DFT results

According to HSE06 hybrid DFT, O3SSi2 (Cc) (P1 order with 54% unlike pairs) has an energy difference ΔE with respect to the C2 arrangement having 54% dissimilar-atom pairs of -5.847 meV atom⁻¹.